Computed values

B2 Ni1 Ta1 (space group Pnma) | DFT-r2SCAN | highest mode slope: 4.0 cm-1/GPa | highest mode Gruneisen parameter: 1.57 | least Gruneisen parameter of modes from 50 cm-1: 1.32 | bulk modulus: 301 GPa